Compound, Space group, measured, Theory, Result
SrCa5Pd6, "Immm, orthorhombic", -, r2SCAN, E_above_hull 30 meV/atom; cohesion energy 3.70 eV atom⁻¹; DOS at E_F 0.35 per eV per atom; unrenormalized Sommerfeld coefficient γ_0 10.0 mJ/(mol K²); calculated density 5.78 g cm⁻³
Cu3Al, I4/mmm, Cu3Al (phase not stated): heat capacity 96.4 J/(mol K) (298 K), r2SCAN, lowest optical-branch frequency at the BZ center (negative for an imaginary mode) 153.7 1/cm; directionally averaged linear coefficient of thermal expansion (CTE) at 300 K 14.10 ppm/K; Grüneisen γ(300 K) 1.985; heat capacity C_p at 300 K 95.56 J/(mol K); entropy at 298.15 K 119.96 J/(mol K)